Calculations on CoPd3Ni4 (P4/mmm, #123) with EAM (force field) yield an elastic constant C44 of 80.29 GPa, a Poisson's ratio (Hill average) of 0.350, a longitudinal speed of sound in a polycrystal of 4.686 km/s, a transverse speed of sound in a polycrystal of 2.248 km/s and an elastic Debye temperature of 323.3 K. With r2SCAN shifted to the HSE06 gap, we obtain for BaV2SiO8 (C2/m, #12) a refractive index at 589 nm (at 11° from a) of 1.96, a refractive index at 589 nm (along b) of 1.98 and a refractive index at 589 nm (at 15° from c) of 2.03. With HSE06 with spin–orbit coupling, we obtain for holes in AgZn2AlSe4 (I-42m) a highest power factor over relaxation time (300 K) of 9.1 ×10¹⁰ W/(m K² s), a highest power factor over relaxation time (600 K) of 28 ×10¹⁰ W/(m K² s) and a highest power factor over relaxation time (900 K) of 43 ×10¹⁰ W/(m K² s). Calculations on Cu2MnAl Heusler alloy (Fm-3m) with DFT-r2SCAN yield a density of 6.74 g/cm³, an energy above competing phases of -5 meV/atom, a cohesive energy of 3.88 eV/atom and a states at Fermi level of 0.30 per eV per atom. As measured, Cu2MnAl (Fm-3m) has a density of 6.55 g/cm³ (bcc, 298 K). Calculations on Ca2PdPt4Ga3 (P-4m2, #115) with DFT-r2SCAN yield a quadrupole coupling size (Pd) of 31.2 MHz and a highest NQR line (Pd) of 9.35 MHz. Calculations on Sc4Ir2In5 (P2/m) with DFT-r2SCAN yield an electrons per atom (filled shells, Sc 3d) of 1.9, a band centre from the Fermi level (filled shells, Sc 3d) of -2.12 eV, an electrons per atom (filled shells, Ir 5d) of 8.0, a band centre from the Fermi level (filled shells, Ir 5d) of -2.83 eV, an electrons per atom (filled shells, In 5s) of 1.2 and a band centre from the Fermi level (filled shells, In 5s) of -5.64 eV. Calculations on Sn5Ge4Si (Imm2, #44) (at 4 GPa) with DFT-r2SCAN yield a lowest optical phonon at the zone centre (negative if imaginary) of 32.02 cm⁻¹. Calculations on PtCuAu (Cmcm, #63) with DFT-r2SCAN yield an electrons per atom (filled shells, Pt 5d) of 9.1, a band centre from the Fermi level (filled shells, Pt 5d) of -2.91 eV, an electrons per atom (filled shells, Cu 3d) of 9.8, a band centre from the Fermi level (filled shells, Cu 3d) of -2.35 eV, an electrons per atom (filled shells, Au 5d) of 9.7 and a band centre from the Fermi level (filled shells, Au 5d) of -4.60 eV.